DFT results

r²SCAN gives Sr3VSb3 (Pnma) a formation enthalpy of -1.0 eV/atom.
r2SCAN+rVV10 predicts that BiScS3 (P21/m) has a formation enthalpy of -1.3 eV/atom.